With PBEsol, we obtain for AuVF6 [R-3] a unit-cell volume (hexagonal axes, 24 atoms) of 338.6 Å³.
With PBEsol, we obtain for monoclinic InGaO3 [C2/m] a unit-cell volume (20 atoms) of 247.2 Å³.